Calculated properties

| formula | space group | theory | width of the fully spin-polarized energy window below the VBM [eV] | absolute difference between majority- and minority-spin CBM energies [eV] |
|---|---|---|---|---|
| tetragonal Ba$_{2}$CeNbO$_{6}$ | #87 | r²SCAN+U | 3.09 | 0.06 |
| triclinic Li$_{4}$Fe$_{2}$Ti$_{3}$V$_{3}$O$_{16}$ | #1 | r²SCAN+U | 1.64 | 0.69 |
| rubidium uranium chloride (Rb3UCl7) | Cm | r²SCAN+U | 0.41 | 1.04 |
| monoclinic Ni$_{3}$OF$_{5}$ | #10 | r²SCAN+U | 0.68 | 3.38 |
| triclinic C$_{14}$H$_{14}$Cl$_{2}$CuN$_{2}$O$_{2}$ | #2 | r²SCAN+rVV10 | 0.04 | 0.33 |
| trigonal NaFeCrF$_{6}$ | #150 | r²SCAN+U | 1.43 | 0.32 |
| monoclinic MnFe$_{2}$(PO$_{4}$)$_{3}$ | #15 | r²SCAN+U | 0.17 | 1.71 |
| monoclinic CsCuMnCl$_{5}$ | #15 | r²SCAN+U+rVV10 | 0.69 | 3.50 |
| cubic CuInCr$_{4}$Se$_{8}$ | #216 | r2SCAN meta-GGA | 0.06 | 0.47 |
| triclinic La$_{4}$Mn$_{3}$TiO$_{12}$ | #2 | r²SCAN+U | 2.12 | 1.34 |
| triclinic LiNp$_{5}$S$_{8}$ | #1 | r2SCAN meta-GGA | 1.46 | 0.27 |
| monoclinic CsPuSnSe$_{3}$ | #11 | r²SCAN+rVV10 | 0.62 | 0.11 |
| KVHBP2O9 | P-1 | r²SCAN+U | 1.79 | 1.31 |
| monoclinic YVF$_{7}$ | #14 | r²SCAN+U | 2.26 | 0.76 |
| monoclinic MgP$_{3}$O$_{9}$ | #9 | r2SCAN meta-GGA | 0.11 | 6.12 |
| monoclinic K$_{2}$VI$_{4}$Br$_{2}$ | #12 | r²SCAN+U+rVV10 | 0.01 | 1.05 |
| tetragonal Cs$_{2}$RbMnCl$_{6}$ | #139 | r²SCAN+U+rVV10 | 0.73 | 2.57 |
| spinel CdCr$_{2}$Se$_{4}$ | #227 | r2SCAN meta-GGA | 0.11 | 0.09 |
| monoclinic CsCoScCl$_{6}$ | #5 | r²SCAN+U+rVV10 | 0.07 | 0.62 |
| NaLiCe2S4 | Imma | r2SCAN meta-GGA | 2.15 | 0.21 |
| rhombohedral K$_{6}$CuF$_{12}$ | #148 | r2SCAN meta-GGA | 0.55 | 5.65 |
| monoclinic RbSrTiCl$_{6}$ | #9 | r²SCAN+U+rVV10 | 1.78 | 0.63 |
| monoclinic Rb$_{3}$Na$_{3}$CrBr$_{8}$ | #12 | r²SCAN+U+rVV10 | 1.68 | 1.62 |
| RbCuPuCl5 | C2/c | r²SCAN+U | 0.08 | 1.74 |
| orthorhombic K$_{5}$MnCl$_{8}$ | #65 | r²SCAN+U+rVV10 | 0.61 | 2.65 |
| TiSn2V3(PO4)6 | P1 | r²SCAN+U | 1.39 | 0.99 |
| monoclinic PdPtF$_{6}$ | #14 | r2SCAN meta-GGA | 0.18 | 0.90 |
| monoclinic Y$_{2}$CoF$_{8}$ | #12 | r²SCAN+U | 0.86 | 1.54 |
| monoclinic Fe$_{4}$OF$_{7}$ | #8 | r²SCAN+U | 0.81 | 1.90 |
| orthorhombic K$_{2}$VBr$_{4}$ | #65 | r²SCAN+U+rVV10 | 1.54 | 0.47 |
| monoclinic Ca$_{2}$VF$_{8}$ | #12 | r²SCAN+U | 1.51 | 0.74 |